Computed values

r2SCAN predicts that an electron trapped by its own lattice distortion in orthorhombic La2 O6 W1 (No. 31) has a trapping energy of 0.62 eV, a level below conduction band of 1.60 eV, a distortion energy of 0.98 eV and a hopping barrier of 0.24 eV.